First-principles data

- InGa2Al3N6 [No. 157]: PBE+D3 ΔH_mix relative to GaAlN2 (P3m1) and InAlN2 (P3m1) -7.610 meV/atom